DFT results

According to r2SCAN, the Ti-Ta-Mo compound TiTa3Mo (Cm) has a bare Drude plasma energy of 4.89 eV, a smallest principal Drude plasma energy ħω_p of 4.60 eV, an energy of the lowest-lying plasmon of 21.66 eV, a −ε1/ε2 at 633 nm of 0.17, a fraction of incident sunlight absorbed by an opaque specimen of 35 % and a daylight transmittance of a 10 nm film of 25 %.